First-principles data

Cl8 Hg1 Tl2 (space group No. 12), orbitals: Cl Hg Tl by r2SCAN+rVV10 => relative Tl-p weight at the valence band edge of the isolated layer 0.00 %, relative Cl-s weight at the conduction band edge of the isolated layer 4 %, Cl p contribution to the monolayer conduction band minimum 48 %, relative Hg-s weight at the conduction band edge of the isolated layer 1 %, proportion of mercury d states at the conduction-band edge of an isolated monolayer 0.00 %, relative Tl-s weight at the conduction band edge of the isolated layer 44 %